DFT results

SrMnP in P4/nmm, substitutional chromium impurity at the manganese site, 1 in 8 / r²SCAN / total spin moment per cell 16.39 Bohr magnetons